Computed values

| formula | symmetry | method | remark | result |
|---|---|---|---|---|
| gallium aluminum antimonide (GaAl6Sb7) | P6_3 | r2SCAN+rVV10 | - | magnetic moment 0.00 μB/formula unit |
| cobalt iron silicide (Co2FeSi) | Pm-3m | DFT-LDA | another spin order may be lower | magnetic moment 4.69 μB/formula unit |
| LaAl | Cmcm | r²SCAN | - | magnetic moment per formula unit 0.00 μB |
| intermetallic Mn3Co4Al | I4/mmm | r²SCAN | - | total spin moment 12.02 μB per formula unit |
| intermetallic LaPtIn | P-62m | r²SCAN | - | magnetic moment 0.00 μB/formula unit |
| Lu2BiO3F3 | Imm2 | HSE | - | total magnetic moment 0.00 μB/formula unit |
| uranium bismuth nitride (U2BiN2) | I4/mmm | PBEsol+SOC | - | magnetic moment 2.5 μB/formula unit |
| intermetallic Ti3NiZn2 | P-3m1 | r2SCAN+rVV10 | - | net magnetic moment per formula unit 2.31 μB |
| rubidium chromium selenide (RbCrSe2) | P-3m1 | DFT-LDA | another spin order may be lower | net magnetic moment per formula unit 3.0 μB |
| AuSbTe4 | P2/m | r2SCAN+rVV10 | - | magnetic moment 0.00 μB per formula unit |
| manganese hafnium fluoride (MnHfF6) | R-3 | HSE | other calculations of this phase find no net moment | net moment 5.00 μB per formula unit |
| nickel iron fluoride (NiFe2F8) | Immm | GGA-PBE | - | net moment 0.00 μB/formula unit |
| Th3Hf(CN2)2N4 | C2 | r²SCAN | - | total magnetic moment 0.00 μB/formula unit |
| Sr5GeP2 | P63/mmc | r²SCAN | - | total magnetic moment per formula unit 0.00 μB |
| yttrium gallium nitride (YGaN2) | Pna2_1 | HSEsol | - | net moment 0.00 μB/formula unit |
| intermetallic CoPd | C2/m | GGA-PBEsol | another spin order may be lower | net moment 2.21 μB per formula unit |